DFT results

- Ti8C3Sb2N3 (P-3m1): r2SCAN cell volume (Z = 1) 194.4 Å³
- HfScIr2 (P42/mmc): r2SCAN unit cell volume 273.7 Å³, number of formula units Z 4
- CrMgAc2O6 (P2_1/c): r2SCAN+U unit cell volume 246.0 Å³, number of atoms in the cell 20, volume per atom 12.30 Å³
- In8CuCoPd2 (I4/mmm): LDA volume of the unit cell 477.8 Å³, number of formula units Z 2
- Mg2FeH6 (dimagnesium iron hexahydride) (Fm-3m): SCAN unit cell volume 256.2 Å³, number of formula units Z 4, volume per atom 7.115 Å³
- PtK4TeSe4 (Pmmm): r2SCAN+rVV10 conventional cell volume 284.5 Å³, number of formula units Z 1
- Mn7Ca6NaTe14 (P-3): r2SCAN unit cell volume 794.6 Å³, number of formula units Z 1
- Mn3ZnCa2N4 (P3m1): r2SCAN+rVV10 unit cell volume (Z = 1) 124.4 Å³
- Ga5InSr4Si2 (Imm2): PBEsol unit cell volume 599.6 Å³, number of formula units Z 2
- ordered Ga0.5Al0.5Te (R3m): HSE06+D3 conventional cell volume (hexagonal axes) 347.0 Å³, number of atoms in the cell 12, volume per atom 28.92 Å³
- Mg2AsPSe6 (R3): MACE-MPA-0+D3(BJ) (machine-learned potential) cell volume V (hexagonal axes) 727.4 Å³, number of formula units Z 3
- IrRbS2 (R-3m): PET-OMAD-S (machine-learned potential) cell volume (hexagonal axes, Z = 3) 246.2 Å³